cubic RhCaP (P2_13) | r2SCAN | NN Rh–P separation 2.25 Å | NN Ca–P separation 3.03 Å
orthorhombic SnBeN2 (Pna2_1) | r2SCAN | NN Be–N separation 1.76 Å | NN Sn–N separation 2.04 Å
orthorhombic Sb2O3 (Pccn) | r2SCAN | NN Sb–O separation 1.99 Å
trigonal HfTlKCl6 (P-31c) | r²SCAN+rVV10 | NN Hf–Cl separation 2.46 Å | NN K–Cl separation 3.10 Å | NN Tl–Cl separation 3.17 Å
trigonal Sn3Ca9N2 (P-3m1) | r2SCAN | NN Ca–N separation 2.32 Å | NN Ca–Sn separation 3.46 Å
monoclinic SnYbI4 (P2/m) | r²SCAN+rVV10 | NN Yb–I separation 3.11 Å | NN Sn–I separation 3.18 Å
rhombohedral Sn4Ni3 (R-3m) | r2SCAN | first-neighbor distance r(Ni–Ni) 2.50 Å | NN Ni–Sn separation 2.56 Å
hexagonal RbMgCO3F (P-62m) | r2SCAN | NN C–O separation 1.28 Å | NN Mg–F separation 1.97 Å | NN Rb–O separation 2.94 Å
hexagonal Bi2MoZr6 (P-62m) | r2SCAN | NN Zr–Mo separation 2.69 Å | NN Zr–Bi separation 3.08 Å
monoclinic AgTl3Na3Cl8 (C2/m) | r²SCAN+rVV10 | NN Ag–Cl separation 2.46 Å | NN Na–Cl separation 2.76 Å | NN Tl–Cl separation 3.14 Å
cubic AgCu4Mg (F-43m) | r2SCAN | first-neighbor distance r(Cu–Cu) 2.44 Å | NN Cu–Ag separation 2.86 Å | NN Mg–Cu separation 2.86 Å
hexagonal Ru2HfBa3O9 (P6_3/mmc) | r2SCAN | NN Ru–O separation 1.99 Å | NN Hf–O separation 2.07 Å | NN Ba–O separation 2.88 Å
rhombohedral VAgLi2Cl6 (R3) | r²SCAN+U | NN V–Cl separation 2.40 Å | NN Li–Cl separation 2.49 Å | NN Ag–Cl separation 2.63 Å
CaGa2As2 (P2/m) | r2SCAN | first-neighbor distance r(Ga–Ga) 2.41 Å | NN Ga–As separation 2.49 Å | NN Ca–As separation 2.96 Å
trigonal InYPbCl6 (P-31c) | r²SCAN+rVV10 | NN Y–Cl separation 2.64 Å | NN Pb–Cl separation 2.89 Å | NN In–Cl separation 3.14 Å
CoF2 (P42/mnm) | r²SCAN+U | NN Co–F separation 2.02 Å
tetragonal La5P4S (I4/mmm) | r²SCAN+rVV10 | NN La–P separation 2.94 Å | NN La–S separation 3.01 Å
V6ZnGa2 (P-1) | r2SCAN | first-neighbor distance r(V–V) 2.53 Å | NN V–Ga separation 2.57 Å | first-neighbor distance r(Zn–Zn) 2.59 Å
orthorhombic Al2Ca5Ge2N8 (Pbcn) | r2SCAN | NN Ge–N separation 1.80 Å | NN Al–N separation 1.84 Å | NN Ca–N separation 2.34 Å
trigonal SnInLiF6 (P-31c) | r2SCAN | NN Li–F separation 2.04 Å | NN In–F separation 2.08 Å | NN Sn–F separation 2.41 Å
tetragonal Pd9VTa2 (P4/mmm) | r2SCAN | NN Ta–Pd separation 2.69 Å | first-neighbor distance r(Pd–Pd) 2.75 Å | NN V–Pd separation 2.78 Å
monoclinic GaSrH4I (C2/m) | r2SCAN | NN Ga–H separation 1.55 Å | NN Sr–H separation 2.44 Å | NN Sr–I separation 3.33 Å
tetragonal WTa2Ti (P4/mmm) | r2SCAN | NN Ta–W separation 2.81 Å | NN Ti–Ta separation 2.81 Å
orthorhombic MgLa2S4 (Pnma) | r²SCAN+rVV10 | NN Mg–S separation 2.40 Å | NN La–S separation 2.86 Å